First-principles data

Formula; Symmetry; Theory; Result
HfMnSb2; P-3m1; PBEsol; "cell volume (Z = 1) 85.54 Å³; volume per atom 21.38 Å³"
NiAgScMg; F-43m; HSE06; unit cell volume (Z = 4) 272.9 Å³
TaLaCa2O6; R3; r2SCAN; unit cell volume (hexagonal axes, Z = 3) 420.0 Å³
MoTi2Mg; P4/mmm; PBEsol; "cell volume 68.99 Å³; number of atoms in the cell 4; volume per atom 17.25 Å³"
AlBAs2; P3m1; PBE; unit cell volume (8 atoms) 148.3 Å³
Al2IrRh; P4/mmm; PBEsol; volume of the conventional unit cell (4 atoms) 53.32 Å³
ZnTi4SiC2; P-6m2; PET-OMat-S (machine-learned potential); "unit cell volume 107.4 Å³; number of formula units Z 1"
Sn3HfO8; I-42m; MACE-MPA-0+D3(BJ) (machine-learned potential); "cell volume (24 atoms) 275.9 Å³; volume per atom 11.50 Å³"
ZrHf2C2; R-3m; r2SCAN; "volume of the conventional unit cell (hexagonal axes) 228.2 Å³; number of formula units Z 3; volume per atom 15.21 Å³"
AlAg; I41/amd; PBEsol; cell volume (8 atoms) 129.9 Å³
scheelite-type PbWO4; I41/a; r2SCAN; "unit cell volume 362.2 Å³; number of formula units Z 4"
Sr3As10P4; P21/c; r2SCAN+rVV10; "volume of the unit cell 854.1 Å³; number of formula units Z 2; volume per atom 25.12 Å³"
NaBF4 (sodium tetrafluoroborate); P3121; PBE; volume of the conventional unit cell (Z = 3) 233.6 Å³
GaAg3; R-3m; r2SCAN; "conventional cell volume (hexagonal axes) 203.1 Å³; number of formula units Z 3"
PtK2S2; Immm; PET-OMat-S (machine-learned potential); volume of the unit cell (Z = 2) 250.0 Å³
AuCoGeSi; Pmn21; PBEsol; cell volume (8 atoms) 117.0 Å³
Al2In4PSb5; P3m1; r2SCAN+SOC; "cell volume 378.8 Å³; number of formula units Z 1; volume per atom 31.57 Å³"
ordered Hg0.25Zn0.75Se; P3m1; PET-OMAD-S (machine-learned potential); "volume of the conventional unit cell (8 atoms) 191.0 Å³; volume per atom 23.88 Å³"
Y3MgO; Pm-3m; MACE-MPA-0 (machine-learned potential); "cell volume (Z = 1) 113.8 Å³; volume per atom 22.75 Å³"
Sc3C; Immm; r2SCAN+SOC; "conventional cell volume 156.8 Å³; number of formula units Z 2"
Cu4MgCa5; C2/m; r2SCAN; "cell volume (Z = 2) 536.6 Å³; volume per atom 26.83 Å³"
Au2SrSi2; I4/mmm; PBEsol; "conventional cell volume (Z = 2) 193.8 Å³; volume per atom 19.38 Å³"
Mg9Ge5; R-3; r2SCAN; "unit-cell volume (hexagonal axes) 1679 Å³; number of formula units Z 6; volume per atom 19.99 Å³"
ordered Ba0.25Sr0.75Te; Pm-3m; PET-OMAD-S (machine-learned potential); "unit-cell volume 301.0 Å³; number of atoms in the cell 8"
C32H30O8S2; P-1; r2SCAN+rVV10; "conventional cell volume (Z = 1) 673.2 Å³; volume per atom 9.350 Å³"
BiSb3Te3S3; Cm; r2SCAN+rVV10; "cell volume V 595.2 Å³; number of formula units Z 2; volume per atom 29.76 Å³"
Mo2MgO4; Fd-3m; BLYP; unit cell volume (56 atoms) 652.9 Å³
HfB6; Pm-3m; r2SCAN; "volume of the conventional unit cell 65.31 Å³; number of atoms in the cell 7; volume per atom 9.330 Å³"
TiO(NO3)2 (titanyl nitrate); Fdd2; r2SCAN+U+rVV10; "conventional cell volume 886.4 Å³; number of atoms in the cell 80; volume per atom 11.08 Å³"
W2NbCN2; P-6m2; r2SCAN; "volume of the unit cell (Z = 1) 63.01 Å³; volume per atom 10.50 Å³"
NaTl-type LiZn; Fd-3m; r2SCAN; unit cell volume (16 atoms) 226.4 Å³
ZrHf3N; Pm-3m; LDA; "unit cell volume (Z = 1) 86.67 Å³; volume per atom 17.33 Å³"